DFT results

crystal, space group, experimental value, functional, remark, formation enthalpy [eV atom⁻¹]
Sc4GeTe4, "C2/m, #12", -, r2SCAN+U, -, -1.33
lanthanum silver telluride (La6AgTe5), "C2/m, #12", -, r2SCAN+rVV10, -, -1.56
NaPb14GdS16, Fmm2, -, r2SCAN+rVV10, -, -0.84
Mg2AgAl, P63/mmc, -, AM05, -, -0.08
EuScGe2O7, C2, -, r2SCAN meta-GGA, -, -2.63
Ni12Ga3Sn, Im-3m, -, r2SCAN meta-GGA, -, -0.23
Ta5Ru intermetallic, "P4/mmm, #123", -, r2SCAN meta-GGA, -, -0.21
Ni9InGa2 intermetallic, "P4/mmm, #123", -, r2SCAN meta-GGA, -, -0.19
TiAg3LiSe3S, "R3m, #160", -, SevenNet-0+D3(BJ) (machine-learned potential), -, -0.58
scandium indium silicide (Sc6InSi2), "Immm, #71", -, r2SCAN meta-GGA, -, -0.61
Zr2AuAg, Pmm2, -, HSE06 hybrid DFT, doubtful: it includes the strain energy of another functional's geometry, -0.22
Sc6TiIn5 intermetallic, "Cmmm, #65", -, r2SCAN meta-GGA, -, -0.49
spinel magnesium gallate, "Fd-3m, #227", -, DFT (PBEsol), -, -2.25
sodium nickel oxide (Na4NiO4), "P-1, #2", -, r2SCAN+U, -, -1.33
RbK2AgO2, I4/mmm, -, HSE06 hybrid DFT, -, -0.90
hafnium zirconium tin antimonide (HfZr2Sn4Sb2), "C2, #5", -, r2SCAN meta-GGA, -, -0.43
Tl2NiIrO6, C2/m, -, r2SCAN+U, -, -0.94
Mg5IrPd4, P4/mmm, -, DFT (PBEsol), -, -0.61
Mg2CuZn intermetallic, "Cmcm, #63", -, r2SCAN meta-GGA, -, -0.13
HfNb2C3, P-3m1, -, r2SCAN meta-GGA, -, -0.68
Hf3Co4Si4, Immm, -, r2SCAN meta-GGA, -, -0.74
MgPdV2O6, Amm2, -, r2SCAN+U, -, -2.11
SbAsTe2Se, "R3m, #160", -, r2SCAN+rVV10, -, -0.11
BiSbO7Se, "P-3, #147", -, r2SCAN+rVV10, -, -1.16
triclinic copper(II) tungstate, -, formation enthalpy -1105 kJ/mol (298 K), r2SCANh, -, -1.80
Ba2RhCu intermetallic, "Amm2, #38", -, r2SCAN meta-GGA, -, -0.15
TlSbS2O8, "P-3, #147", -, r2SCAN meta-GGA, -, -1.37
manganese cobalt silicide (Mn2CoSi3), "P3, #143", -, r2SCAN meta-GGA, -, -0.37
Zn2MgSe2Te, "Imm2, #44", -, HSE06 hybrid DFT, -, -0.92
YCrB2O6, "R-3, #148", -, r2SCAN+U, -, -2.99
TaNbW6 intermetallic, "Amm2, #38", -, PET-OMAD-S (machine-learned potential), -, -0.05
Al2B3P4As, R3m, -, DFT (PBEsol), -, -0.19